Computed values

PbFCl-type EuOCl (P4/nmm)
functional: r2SCAN
modulus of rigidity: 37 GPa
elastic modulus (E): 94 GPa

LaAsO4 (I41/a)
functional: r2SCAN
modulus of rigidity: 52 GPa
elastic modulus (E): 138 GPa

HoZrS2 (R-3m)
functional: PBE
modulus of rigidity: 50 GPa
elastic modulus (E): 132 GPa

ScPt4Al (I4/mmm)
functional: r2SCAN
modulus of rigidity: 90.8 GPa
elastic modulus (E): 238 GPa

layered LiCrO2 (R-3m)
functional: r2SCAN+U
modulus of rigidity: 87 GPa
elastic modulus (E): 216 GPa

Li3Ba3Sn2Bi (P-6m2), NM calculation
functional: r2SCAN
modulus of rigidity: 20 GPa
elastic modulus (E): 47 GPa

CoGeO3(OH) (P21), NM calculation
functional: r2SCAN
modulus of rigidity: 154 GPa
elastic modulus (E): 377 GPa

HgAu2SiTe4 (I222)
functional: r2SCAN+rVV10
modulus of rigidity: 13.9 GPa
elastic modulus (E): 34.7 GPa

CsHgSbTe3 (P21/m)
functional: r2SCAN+rVV10
modulus of rigidity: 10 GPa
elastic modulus (E): 25 GPa

CdGeO3 (C2/c)
functional: r2SCAN
modulus of rigidity: 41 GPa
elastic modulus (E): 108 GPa

NaBeAs (P-6m2)
functional: r2SCAN+rVV10
modulus of rigidity: 32.4 GPa
elastic modulus (E): 79.6 GPa

TiCrBe4 (P-3m1)
functional: r2SCAN
modulus of rigidity: 136 GPa
elastic modulus (E): 296 GPa